DFT results

Formula	Space group	Method	Remark	Result
Sr2SnMnO6	P-3m1	PBE	not the ground state	net magnetic moment 3.0 μB per formula unit
AlMn	Pm-3m	RPBE	not the ground state	total magnetic moment per formula unit 0.00 μB
Hf2 Ir1	Pnma	r2SCAN	-	net magnetic moment 0.00 μB/formula unit
Fe3 Ge2 Sn1	P6/mmm	r2SCAN+rVV10	other calculations of this phase find no net moment	net magnetic moment 6.52 μB per formula unit